DFT results

* AlCuBr4 [#62]: r2SCAN+rVV10 net magnetic moment 0.00 μB/formula unit
* HfCu2NaCl8 [#2]: r2SCAN+U+rVV10 net magnetic moment 0.00 μB/formula unit
* KH2S3 [#2]: r2SCAN+rVV10 net magnetic moment 0.00 μB/formula unit
* Sr2InTaO6 [P21/c]: DFT-HSE06 net magnetic moment 0.00 μB/formula unit
* AgIr [#166]: DFT-PBE net magnetic moment 0.43 μB/formula unit
* Mo3Ni2Li2O12 [#15]: r2SCAN+U net magnetic moment 0.00 μB/formula unit
* SnTiSe2 [#194]: DFT-r2SCAN net magnetic moment 0.69 μB/formula unit
* Ag5Ti3 [#123]: DFT-PBE (remark: another spin order may be lower) net magnetic moment 1.92 μB/formula unit
* Ga2ZnS4 [#74]: DFT-r2SCAN net magnetic moment 0.00 μB/formula unit
* NiCoLa2O6 [#148]: optB88-vdW net magnetic moment 2.19 μB/formula unit
* BiAsO3 [P213]: DFT-HSE06 net magnetic moment 0.00 μB/formula unit
* ScNiC2 [P4/nmm]: DFT-r2SCAN net magnetic moment 0.00 μB/formula unit
* MnCoNa2O4 [#119]: DFT-PBEsol (remark: another spin order may be lower) net magnetic moment 4.09 μB/formula unit
* Ir4OsNi3 [#115]: DFT-r2SCAN net magnetic moment 2.02 μB/formula unit
* TiZn2Sr2N4 [#60]: DFT-r2SCAN net magnetic moment 0.00 μB/formula unit
* YMoN2 [P2/c]: DFT-r2SCAN net magnetic moment 0.00 μB/formula unit
* C8H8Br2CoN2S2 [#15]: r2SCAN+rVV10 net magnetic moment 0.00 μB/formula unit
* TiHfMnO5 [#36]: DFT-PBE net magnetic moment 0.00 μB/formula unit
* AgCuBa [#51]: DFT-PBE net magnetic moment 0.00 μB/formula unit
* Cs4GeS4 [#137]: DFT-PBE net magnetic moment 0.00 μB/formula unit
* InZnEu [#44]: DFT-HSE06 (remark: another spin order may be lower) net magnetic moment 7.21 μB/formula unit
* Nb4O5 [#137]: DFT-r2SCAN net magnetic moment 0.00 μB/formula unit
* VCo2Ni [R-3m]: DFT-r2SCAN net magnetic moment 1.14 μB/formula unit
* RhLaO3 [#63]: DFT-r2SCAN net magnetic moment 0.00 μB/formula unit